First-principles data

Q: What does HSE06 with spin–orbit coupling give for SrSnS3 (Pnma)?
A: The undoped Seebeck coefficient with scattering by density of states (900 K) is -554 μV/K.